Calculations on an YSi(111) contact on InSb(110) with r2SCAN+rVV10 with HSE06 band edges (remark: this method failed a lab check: a barrier's change between two metals on one substrate) yield a ΦBn of -0.26 eV and a ΦBp of 0.34 eV.

With r2SCAN+rVV10 with HSE06 band edges, we obtain for a ScAl3(110) contact on HgF2(110) (remark: this method failed a lab check: a barrier's change between two metals on one substrate) a ΦBn of -0.468 eV and a ΦBp of 2.95 eV.

With r2SCAN+rVV10 with HSE06 band edges, we obtain for a W5Si3(100) contact on CdP2(010) (remark: this method failed a lab check: a barrier's change between two metals on one substrate) a ΦBn of 1.03 eV and a ΦBp of 1.09 eV.

Calculations on a TaB2(10-11) contact on Te(10-10) with r2SCAN+rVV10 with HSE06 band edges (remark: this method failed a lab check: a barrier's change between two metals on one substrate) yield a ΦBn of 0.02 eV and a ΦBp of 0.39 eV.

With r2SCAN+rVV10 with HSE06 band edges, we obtain for a film of CuZn(110) on SrMoO4(001) a ΦBn of 0.81 eV.

With r2SCAN with HSE06 band edges, we obtain for GaN(0001) contacted by ScRe2 (remark: this method failed its lab check) a ΦBn of -0.69 eV and a ΦBp of 3.85 eV.

With r2SCAN with HSE06 band edges, we obtain for Ti3Sb on H-terminated diamond(001) (remark: this method failed its lab check) a ΦBn of 4.89 eV and a ΦBp of 0.40 eV.

Calculations on Ge(110) contacted by RhSb with r2SCAN with HSE06 band edges (remark: this method failed its lab check) yield a ΦBn of 0.68 eV and a ΦBp of -0.03 eV.